DFT results

At the r2SCAN level, Sr2CuAu6Si in R-3m shows an interband ε2 (3 eV) of 7.5 and an interband ε2 (5 eV) of 4.4.
At the r2SCAN level, SnTiHf2B4 in P-6m2, No. 187 shows a resistivity at 300 K of 10 μΩ cm.
According to PBEsol, AlGa2N2P in Imm2, No. 44 (+0.5% (010) biaxial strain) has a median energy of the optical transitions of 5.515 eV, an energy relative to the unstrained cell of 0.557 meV/atom and a mean in-plane stress, positive in tension of 1.384 GPa.
At the r2SCAN+U level, CrCs3O4 in C2, No. 5 shows an electron mass (at 5° from c) of 6.2 m_e, an electron mass (along b) of 9.8 m_e and an electron mass (at 5° from the normal to the bc plane) of 27 m_e.
According to DD-RSH-CAM, tin at the indium position in delafossite silver indium oxide in R-3m, No. 166 (remark: further charges may be stable) has a transition level above valence band (+1/0) of 2.30 eV and a transition level below conduction band (+1/0) of 0.06 eV.
According to r2SCAN+rVV10, KGdTe2 in R-3m has a net moment of 0.0 μB per atom.
At the HSE06 level, Al4Te3O3 in Cm, No. 8 shows a volume of 22 Å³ per atom.
According to r2SCAN, CoCrSrP2 in I-4m2, No. 119 has a bulk modulus of 68 GPa.
At the HSE06 + SOC level, the InSb0.125P0.875/Ga0.5In0.5As heterojunction on a (001) GaAs0.5Sb0.5 substrate shows an electron barrier from the first layer into the second of -0.190 eV, a hole barrier from the first layer into the second of -0.073 eV, a computed first layer's gap of 0.924 eV and a computed second layer's gap of 0.661 eV.
According to r2SCAN+rVV10, Bi2Ga2La5 in Cmce, No. 64 has a resistivity times mean free path along worst axis of 110 ×10⁻¹⁶ Ω m² and a spin polarisation of current of 39 %.
At the r2SCAN level, Mg3Rh2PtZn3 in P-62m shows an absorption of a small sphere in water (400 to 700 nm) of 19 μm²/μm³ and an absorption of a small sphere in water (700 to 1350 nm) of 5.6 μm²/μm³.
At the r2SCAN+rVV10 level, AlNa3Sb2 in Ibam, No. 72 shows an electron mass (along a) of 0.43 m_e, an electron mass (along c) of 0.62 m_e and an electron mass (along b) of 0.64 m_e.
At the r2SCAN level, U3Si in I4/mcm shows a plasma frequency of 3.35 eV, a rms Fermi velocity of 2.34 ×10⁵ m/s, a resistivity times mean free path of 11.6 ×10⁻¹⁶ Ω m², a lowest plasma frequency of 3.15 eV, a highest plasma frequency of 3.72 eV and a resistivity times mean free path along best axis of 9.74 ×10⁻¹⁶ Ω m².
According to r2SCAN+rVV10, a hexagonal Sr(0001)/hexagonal V2AlC(0001) stack has a work of separation of 2.01 J/m², a shortest distance across of 3.06 Å and a contact potential of -2.14 eV.
At the r2SCAN level, Ba2Sr2Cu in P4/mmm shows a field gradient Vzz (Sr) of -5.74 ×10²¹ V/m², a field gradient's asymmetry (Sr) of 0.00, a quadrupole coupling size (Sr) of 42.3 MHz, a highest NQR line (Sr) of 7.05 MHz, a field gradient Vzz (Cu) of 2.01 ×10²¹ V/m² and a field gradient's asymmetry (Cu) of 0.00.
According to LDA, Ni2Co7 in P-31m, No. 162 has a density of states within about 0.2 eV of the Fermi level of 1.106 states/eV per atom, a spin polarisation near the Fermi level of -68.87 % and a largest spin moment on one atom of 1.625 μB.